Simulation summary

Compound & Symmetry & Theory & Result \\
\hline
Nb₂Pb₃O₈ & C2, no. 5 & PET-OMAD-S (machine-learned potential) & unit cell volume (Z = 2) 410.2 Å³ \\
SnIn & P4/mmm, no. 123 & r²SCAN & unit cell volume (2 atoms) 53.86 Å³; volume per atom 26.93 Å³ \\